{"formula": "CrFr₄Po₄", "sg": "I4̄2m", "xc": "r2SCAN+rVV10", "formation energy [eV atom⁻¹]": -0.71}
{"formula": "NdSc(BO3)2", "sg": "R-3", "xc": "r2SCAN", "formation energy [eV atom⁻¹]": -3.27}
{"formula": "HgCa₂LiF₈", "sg": "P1̄", "xc": "r2SCAN", "formation energy [eV atom⁻¹]": -3.01}
{"formula": "GaSb₄F₁₃", "sg": "I4̄", "xc": "r2SCAN", "formation energy [eV atom⁻¹]": -2.38}
{"formula": "Bi₂Ca₃Te₆", "sg": "R3̄m", "xc": "r2SCANh", "formation energy [eV atom⁻¹]": -1.18}
{"formula": "GaZn₂Cu₂", "sg": "P3m1", "xc": "r2SCAN", "formation energy [eV atom⁻¹]": -0.11}
{"formula": "Sc₂BaSe₄", "sg": "Cmcm", "xc": "r2SCAN+rVV10", "formation energy [eV atom⁻¹]": -2.10}
{"formula": "Pb₂Ba", "sg": "P6/mmm", "xc": "OFR2", "formation energy [eV atom⁻¹]": -0.49}
{"formula": "SrCa2Pd9", "sg": "R-3m", "xc": "r2SCAN", "formation energy [eV atom⁻¹]": -0.57}
{"formula": "Sn₆In₂Mg₃", "sg": "P1̄", "xc": "r2SCAN", "formation energy [eV atom⁻¹]": 0.05}
{"formula": "V₃ScBa₂O₁₁", "sg": "P2₁/c", "xc": "r2SCAN", "formation energy [eV atom⁻¹]": -3.07}
{"formula": "Ga₂AlCa", "sg": "Cmcm", "xc": "PBEsol", "formation energy [eV atom⁻¹]": -0.37}
{"formula": "ordered HfPdCuIn₀.₅Al₀.₅", "sg": "P4̄m2", "xc": "r2SCAN", "formation energy [eV atom⁻¹]": -0.54}
{"formula": "SnIn₂Te₅", "sg": "P1", "xc": "PBEsol", "formation energy [eV atom⁻¹]": -0.14}
{"formula": "Mn₃Te₂Se₄", "sg": "P3m1", "xc": "r2SCAN+rVV10", "formation energy [eV atom⁻¹]": -0.58}
{"formula": "SrS3O9", "sg": "P21", "xc": "r2SCAN", "formation energy [eV atom⁻¹]": -1.72}
{"formula": "Li4RhH4", "sg": "I4/m", "xc": "PBEsol", "formation energy [eV atom⁻¹]": -0.45}
{"formula": "SnTe", "sg": "Cmcm", "xc": "rev-vdW-DF2", "formation energy [eV atom⁻¹]": -0.28, "experiment": "SnTe (Fm-3m): formation enthalpy = -60.67 kJ/mol"}
{"formula": "PtRhCuAl", "sg": "P42/mmc", "xc": "optPBE-vdW", "formation energy [eV atom⁻¹]": -0.62}
{"formula": "wolframite-type MgWO4", "sg": "P2/c", "xc": "RPBE", "formation energy [eV atom⁻¹]": -2.28, "experiment": "formation enthalpy = -1517 kJ/mol, or -2.6206 eV/atom (298 K)"}
{"formula": "RbSH", "sg": "R3m", "xc": "r2SCAN+rVV10", "formation energy [eV atom⁻¹]": -0.91, "experiment": "RbSH (R-3m): formation enthalpy = -62.4 kcal/mol (298 K)"}
{"formula": "Pb₂PtZr₅", "sg": "I4/mcm", "xc": "r2SCAN", "formation energy [eV atom⁻¹]": -0.54}
{"formula": "RhAsS", "sg": "Pmn2₁", "xc": "r2SCAN", "formation energy [eV atom⁻¹]": -0.73}
{"formula": "MgAl2Se2S2", "sg": "C2", "case": "1 + 1 superlattice", "xc": "PBEsol", "formation energy [eV atom⁻¹]": -1.07}
{"formula": "Sc₂Y₂Ge₂N", "sg": "I4/mmm", "xc": "PBEsol", "formation energy [eV atom⁻¹]": -1.28}
{"formula": "Hf3InC", "sg": "Pm-3m", "case": "no spin", "xc": "r2SCAN", "formation energy [eV atom⁻¹]": -0.55}
{"formula": "Al₅NbTi₂", "sg": "Pmmm", "xc": "LDA", "formation energy [eV atom⁻¹]": -0.42}
{"formula": "Sc₃Cu₂AgSe₆", "sg": "C2/m", "xc": "r2SCAN", "formation energy [eV atom⁻¹]": -1.27}
{"formula": "Mg6MnO8", "sg": "Fm-3m", "xc": "HSE06", "formation energy [eV atom⁻¹]": -2.62}
{"formula": "RhZrSb", "sg": "P6₃/mmc", "xc": "r2SCANh", "formation energy [eV atom⁻¹]": -0.86}
{"formula": "Ca2Mg3Zn", "sg": "R-3m", "xc": "r2SCAN", "formation energy [eV atom⁻¹]": -0.14}
{"formula": "Fe2VAl", "sg": "Fm-3m", "xc": "r2SCAN", "formation energy [eV atom⁻¹]": -0.26}